First-principles data

K3PO4 (Pnma) / r²SCAN / unit-cell volume (Z = 4) 536.0 Å³ / volume per atom 16.75 Å³
monoclinic Sc₆GeP₂Te₃ (#12) / r²SCAN / unit cell volume (Z = 2) 537.4 Å³
Al3PN2 (I-4m2) / GGA-PBEsol / unit cell volume (Z = 2) 158.0 Å³
orthorhombic ScCuMg₂S₄ (#42) / HSE / volume of the unit cell (Z = 4) 704.5 Å³ / volume per atom 22.01 Å³
hexagonal Bi₂Ag₃NaO₆ (#182) / r²SCAN / cell volume 399.1 Å³ / number of atoms in the cell 24
tetragonal AuCu₂Y₄Sb₈ (#121) / r²SCAN / volume of the conventional unit cell (30 atoms) 734.7 Å³
orthorhombic PdGeS₃ (#51) / rev-vdW-DF2 / volume of the unit cell (10 atoms) 214.1 Å³
triclinic RuP₃O₉ (#2) / r²SCAN / cell volume (26 atoms) 364.5 Å³
BaCrO4 (Cmcm) / r²SCAN / unit-cell volume (24 atoms) 431.2 Å³ / volume per atom 17.97 Å³
LaCu2Ge2 (I4/mmm) / GGA-PBE / unit cell volume (10 atoms) 185.1 Å³
trigonal Al₂Cr₃MoC₂ (#156) / r2SCAN+rVV10 / unit-cell volume (Z = 1) 91.55 Å³
triclinic Zr₃SbO₈ (#1) / r²SCAN / conventional cell volume (Z = 2) 292.8 Å³ / volume per atom 12.20 Å³
Hf3Ta2CuSn3 (P63/mcm) / r²SCAN / conventional cell volume 346.9 Å³ / number of formula units Z 2
Ba2TaNbO6 (Fm-3m) / mBEEF / conventional cell volume (40 atoms) 549.9 Å³
orthorhombic TiCrHfN₃ (#44) / GGA-PBE / unit cell volume 122.4 Å³ / number of formula units Z 2
zinc-blende MgSe (F-43m) / r2SCAN+rVV10 / cell volume V 207.8 Å³ / number of formula units Z 4
trigonal GaBP₂ (#156) / PET-OMat-S (machine-learned potential) / volume of the conventional unit cell (Z = 1) 64.08 Å³
rhombohedral ordered Hf₀.₅Ti₀.₅O₂ (#166) / GGA-PBEsol / unit cell volume (hexagonal axes) 178.2 Å³ / number of atoms in the cell 18 / volume per atom 9.898 Å³
1T-tantalum(IV) telluride (#164) / r2SCAN+D3(BJ) / cell volume V 81.45 Å³ / number of atoms in the cell 3
trigonal MoSi₅C₆ (#156) / GFN1-xTB (tight binding) / conventional cell volume (Z = 1) 141.0 Å³ / volume per atom 11.75 Å³
triclinic Mo₄S₆TeSe (#1) / GFN1-xTB (tight binding) (remark: doubtful: it relaxed to a cell whose proportions differ from the given one's by over 8%) / volume of the unit cell 220.1 Å³ / number of atoms in the cell 12 / volume per atom 18.34 Å³
trigonal AuPd (#164) / EAM (force field) / volume of the unit cell (Z = 2) 63.72 Å³ / volume per atom 15.93 Å³
tetragonal Al₇Li (#123) / r²SCAN / cell volume 128.2 Å³ / number of atoms in the cell 8
GaAlNAs (R3m) / GGA-PBE / unit-cell volume (hexagonal axes, Z = 3) 205.7 Å³
trigonal ordered Mg₀.₂₅Zn₀.₇₅O (#156) / GGA-PBEsol / volume of the conventional unit cell (8 atoms) 94.45 Å³ / volume per atom 11.81 Å³
tetragonal ZnPdZr₆ (#139) / r²SCAN / unit cell volume 334.4 Å³ / number of atoms in the cell 16
W2MoTi3Si3 (I4mm) / GGA-PBEsol / cell volume V 263.6 Å³ / number of formula units Z 2
triclinic SrMoO₆Se (#2) / r²SCAN / unit cell volume (Z = 4) 519.1 Å³
Ru3IrGa4 (Pmmm) / r²SCAN / conventional cell volume 108.3 Å³ / number of atoms in the cell 8
CrAu2 (Fmmm) / HSE / volume of the conventional unit cell 203.2 Å³ / number of atoms in the cell 12 / volume per atom 16.94 Å³
zinc blende cadmium monosulfide / GGA-PBE / unit cell volume (8 atoms) 208.8 Å³
Ge2Si (I-4m2) / HSE12s / volume of the conventional unit cell (12 atoms) 261.9 Å³ / volume per atom 21.83 Å³